DFT results

GGA-PBEsol run on ZnSnN2 (R3m, No. 160) finished: volume of the conventional unit cell (hexagonal axes, 12 atoms) = 161.4 Å³
GGA-PBEsol run on BeZnGe2As4 (I-4, No. 82) finished: volume of the conventional unit cell (Z = 2) = 334.9 Å³
r2SCAN+rVV10 run on Li3TlF6 (Pna21) finished: volume of the conventional unit cell = 433.6 Å³, number of atoms in the cell = 40
r²SCAN run on La3AgZn2 (P4/mmm) finished: volume of the conventional unit cell (Z = 1) = 161.1 Å³